DFT results

Calculations on 1T-CrTe2 in P-3m1 with r2SCAN+rVV10 yield an exfoliation energy of 27.54 meV/Å².
With r2SCAN+rVV10, we obtain for C16H20AuN4NaO4S6 in P-1 a bulk over shear modulus of 1.99, a longitudinal sound speed of 3.24 km/s, a transverse sound speed of 1.78 km/s, a mean sound speed of 1.98 km/s, a Debye temperature of 264 K and a minimum lattice thermal conductivity of 0.76 W/(m K).
Calculations on ScNb2Ru3 in P4/mmm with PET-OMat-S (machine-learned potential) yield a volume of 16.3 Å³/atom.
With r2SCAN, we obtain for Ta3MnGa2C2 in P3m1 a site moments (Mn) of 2.91 μB.
With PBEsol+U, we obtain for ordered Mg0.5Zn0.5O in I41/amd (P = 2.5 GPa) a volume of 8.9 Å³/atom.
With r2SCAN, we obtain for ZrAg2Zn9 in R-3m an interband ε2 (0.5 eV) of 70, an interband ε2 (0.75 eV) of 37, an interband ε2 (1 eV) of 33, an interband ε2 (1.25 eV) of 36, an interband ε2 (1.5 eV) of 34 and an interband ε2 (2 eV) of 27.
With r2SCAN, we obtain for a neutral Pb vacancy in Pb2ZrTiO6 in P4mm (Pb-rich) a unrelaxed formation energy of 5.60 eV and a change of net moment of 0.0 μB.
Calculations on Li2Ni3F8 in C2/m with r2SCAN+U yield a nearest neighbours (Li–F) of 1.88 Å and a nearest neighbours (Ni–F) of 1.99 Å.
Calculations on SnV2Cl6 in C2/m with r2SCAN+U+rVV10 yield an electron mass (along b) of 0.98 m_e and an electron mass (along a) of 3.9 m_e.
Measurements on Fe2TiO4 (Fd-3m) find a band gap of 2.2 eV. Calculations on inverse spinel ferrous orthotitanate in Imma with PBEsol yield a calculated band gap of 0.00 eV.
Calculations on BaEr2Te4 in Pnma with r2SCAN yield an electronic permittivity by r2SCAN of 7.63.
With r2SCAN, we obtain for V12MoAl3 in Pmmm a net moment of 0.00 μB/atom.
With r2SCAN+rVV10, we obtain for IrTeSe in P3m1 (remark: metallic, and in good metals electrons carry most of the heat) a bulk over shear modulus of 2.64, a longitudinal sound speed of 3.19 km/s, a transverse sound speed of 1.60 km/s, a mean sound speed of 1.80 km/s, a Debye temperature of 191 K and a minimum lattice thermal conductivity of 0.45 W/(m K).
With r2SCAN, we obtain for Mn3Si4 in I4/mmm an absorption of a small sphere in water (400 to 700 nm) of 9.0 μm²/μm³ and an absorption of a small sphere in water (700 to 1350 nm) of 3.6 μm²/μm³.
Calculations on Ga (010)/ζ-Fe2N-structured W2C (111) with r2SCAN+rVV10 yield a work of separation of 2.97 J/m², a contact angle of 0 degrees and a spacing of 1.28 Å.
Calculations on Ba2MgC6O6N6 in R-3 with r2SCAN yield a gap slope with pressure of -0.7 meV/GPa, a calculated gap slope with log volume of 0.05 eV, a calculated least direct gap slope with log volume of 0.05 eV and a hydrostatic bulk modulus of 64.6 GPa.
Calculations on Dy2CuAu in Fm-3m (under +4.5% shear between [110] and [001]) with optPBE-vdW yield a net moment of 2.32 μB/atom.
Calculations on Ga2Si2O7 in Fd-3m with HSE06 yield a density of 5.441 g/cm³, a mean distance to the nearest neighbour of 1.811 Å, a lattice constant a of 9.090 Å and a mean distance from the Ga site to its 2 nearest neighbours of 1.968 Å.
With r2SCAN, we obtain for Fr2RbInF6 in Fm-3m an elastic constant (C11) of 71.3 GPa, an elastic constant (C12) of 16.5 GPa and an elastic constant (C44) of 9.7 GPa.
Calculations on CaMg2ZnBi2N6 in P1 with PBEsol yield a transverse speed of sound in a polycrystal of 2.614 km/s and an elastic Debye temperature of 353.3 K.
Calculations on ordered Mg0.5Zn0.5Se in Pmn21 with PET-OMAD-S (machine-learned potential) (remark: doubtful: it relaxed to a cell whose proportions differ from the given one's by over 8%) yield a lowest optical phonon at the zone centre (negative if imaginary) of 52.26 cm⁻¹.
Calculations on the (1 0 0) cubic titanium disulphide surface in Fd-3m with r2SCAN yield a surface ionization energy of 6.04 eV.
Calculations on LaAu2GaGe in P4/nmm with r2SCAN yield a bulk modulus of 103 GPa.
With r2SCAN+rVV10, we obtain for a film of P63mc CdS (10-10) on Pm-3m BaZrO3 (100) a work of separation of 0.742 J/m², a shortest distance across of 2.19 Å and an interface dipole of 2.48 eV.